According to DFT-PBEsol, Hf2N2O (space group C2/m) has a unit-cell volume (Z = 6) of 350.9 Å³.
At the DFT-PBEsol level, Zr3TiO8 (space group Amm2) shows a unit cell volume of 258.8 Å³ and a number of formula units Z of 2.
At the r2SCAN+U level, SrNpO2(SeO3)2 (space group P-1) shows a unit cell volume of 394.6 Å³ and a number of atoms in the cell of 24.
According to DFT (r2SCAN), CaLa3 (space group R-3m) has a volume of the unit cell (hexagonal axes) of 471.5 Å³ and a number of formula units Z of 3.
At the PET-MAD-S 1.6 (machine-learned potential) level, Cs2TeI6 (space group Fm-3m) shows a cell volume V of 1663 Å³ and a number of atoms in the cell of 36.
According to DFT (r2SCAN), Eu3Zn2Ga (space group P4/mmm) has a unit cell volume of 155.8 Å³ and a number of formula units Z of 1.
According to PET-MAD-S 1.6 (machine-learned potential), YScIn2N4 (space group R3m) has a conventional cell volume (hexagonal axes, Z = 3) of 305.2 Å³ and a volume per atom of 12.72 Å³.
According to r2SCAN+rVV10, CsNiS (space group C2/m) has a volume of the conventional unit cell of 311.9 Å³ and a number of atoms in the cell of 12.
At the DFT (r2SCAN) level, NaTcF5 (space group C2/c) shows a unit cell volume (Z = 4) of 420.8 Å³.
At the DFT-PBE level, DyCu2Ge2 (space group I4/mmm) shows a unit-cell volume of 170.3 Å³ and a number of atoms in the cell of 10.
According to DFT-PBEsol, Sn2GeSiTe8 (space group P-42m) has a unit cell volume of 374.1 Å³ and a number of formula units Z of 1.
According to DFT-PBEsol, LaPbS2Cl (space group P2_1/m) has a unit cell volume of 330.9 Å³ and a number of formula units Z of 2.
According to hybrid DFT (HSE06), NaAgMgSiTe4 (space group I-4) has a unit cell volume (Z = 2) of 528.2 Å³ and a volume per atom of 33.01 Å³.
According to DFT-PBEsol, ScPd4AlGa2 (space group P4/mmm) has a unit cell volume (8 atoms) of 119.1 Å³.
At the MS-B86bl level, SrCuSe2 (space group P4/mmm) shows a cell volume V (4 atoms) of 102.9 Å³.
At the HSE06+D3 level, BeSiS3 (space group Cmc2_1) shows a volume of the unit cell of 690.8 Å³, a number of formula units Z of 8 and a volume per atom of 17.27 Å³.
At the r2SCAN+rVV10 level, Hg2TeS (space group I-42d) shows a unit cell volume (16 atoms) of 477.6 Å³.
At the DFT (r2SCAN) level, C3Si7 (space group I-4m2) shows a unit-cell volume of 294.4 Å³, a number of atoms in the cell of 20 and a volume per atom of 14.72 Å³.
At the DFT-PBE level, PbMnSe2 (space group I4_1/amd) shows a volume of the conventional unit cell (Z = 8) of 787.0 Å³ and a volume per atom of 24.59 Å³.
According to PBE0, mcconnellite (CuCrO2) has a cell volume V (hexagonal axes, Z = 3) of 131.0 Å³.
At the DFT-PBE level, HgZnTe2 (space group P3m1) shows a unit cell volume of 132.4 Å³ and a number of atoms in the cell of 4.
At the AM05 level, Mg2TeS (space group Cm) shows a unit-cell volume of 443.2 Å³, a number of formula units Z of 4 and a volume per atom of 27.70 Å³.
At the DFT (r2SCAN) level, Zn2Ga2O5 (space group C2221) shows a unit cell volume of 1531 Å³ and a number of formula units Z of 16.
According to PET-MAD-S 1.6 (machine-learned potential), GaAlP2 (space group Pmc21) has a volume of the conventional unit cell of 163.5 Å³ and a number of atoms in the cell of 8.
According to r2SCAN+rVV10, Mg3Al2Se6 (space group R3) has a unit cell volume (hexagonal axes, 33 atoms) of 859.6 Å³.
At the DFT (r2SCAN) level, Mg2AsI (space group R3m) shows a conventional cell volume (hexagonal axes) of 328.4 Å³ and a number of formula units Z of 3.
At the DFT (LDA) level, Sc4InN5 (space group R-3m) shows a conventional cell volume (hexagonal axes, 30 atoms) of 335.7 Å³.
According to r2SCAN+rVV10, Cs2K3AgAs2 (space group R3m) has a unit cell volume (hexagonal axes, 24 atoms) of 823.0 Å³ and a volume per atom of 34.29 Å³.
At the r2SCAN+rVV10 level, Pb2RuO5 (space group I4mm) shows a volume of the conventional unit cell of 279.5 Å³ and a number of formula units Z of 2.
According to DFT (r2SCAN), RuS2 (space group Pnnm) has a unit cell volume (6 atoms) of 92.22 Å³.
According to DFT (r2SCAN), ScGaAl2N4 (space group C2/m) has a conventional cell volume (16 atoms) of 149.8 Å³.
At the PET-OMAD-S (machine-learned potential) level, CdZn4SSe4 (space group Imm2) shows a volume of the unit cell of 455.1 Å³ and a number of formula units Z of 2.